First-principles data

Ag2SeO4 in Fddd by G0W0 with spin-orbit coupling → calculated band gap 2.3 eV